First-principles data

We ran r2SCAN on ZrMnGa (space group Imma) and found that its net magnetic moment μ is 0.8 μ_B/atom.
We ran r2SCAN on V13Cr3 (space group Amm2) and found that its net magnetic moment μ is 0.0 μ_B/atom.
When CoTeSe2 (space group C2/m) is calculated with r2SCAN, the net magnetic moment μ is 0.0 μ_B/atom.
When Ba2YZrO6 (space group Fm-3m) is calculated with r2SCAN, the net magnetic moment μ is 0.1 μ_B/atom.